Computed values

Ga₃SeS (P2/m) by optB88-vdW -> cell volume (Z = 2) 212.4 Å³
Pb₃Hg₃S₂Se₄ (P-3m1) by PBEsol -> cell volume (Z = 1) 295.0 Å³
FeCoB (P6₂22) by r2SCAN -> cell volume (Z = 6) 158.9 Å³, volume per atom 8.830 Å³
L12 Cu3Au (Pm-3m) by LDA -> cell volume 49.50 Å³, number of formula units Z 1
PbGeTeS (P2₁/m) by PBE -> cell volume 222.1 Å³, number of atoms in the cell 8
FeCo₂Pt (P4/mmm) by EAM (force field) -> cell volume (Z = 1) 47.48 Å³
beta-K2SO4-type Ba₂SiO₄ by PET-OMat (a learned potential that was trained on PBE), at its own relaxed structure and not DFT's -> cell volume (Z = 4) 464.8 Å³
LaCuOSe (P4/nmm) by PBEsol -> cell volume (8 atoms) 139.4 Å³
LuCo₃ (R-3m) by r2SCAN -> cell volume (hexagonal axes) 504.4 Å³, number of atoms in the cell 36
In3P2As (Pmn21) by GFN1-xTB (tight binding) -> cell volume 324.5 Å³, number of atoms in the cell 12
NaLiGa₂Te₄ (Amm2) by HSEsol -> cell volume 473.3 Å³, number of formula units Z 2
PtS₂ (P-3m1) by PET-MAD-S 1.6+D3(BJ) (machine-learned potential) (remark: doubtful: it relaxed to a cell whose proportions differ from the given one's by over 8%) -> cell volume 55.57 Å³, number of atoms in the cell 3, volume per atom 18.52 Å³